crystal & space group & theory & conventional cell volume [Å³] & number of atoms in the cell \\
\hline
intermetallic LaAgIn2 & I4/mmm & r2SCAN meta-GGA & 408.2 & 16 \\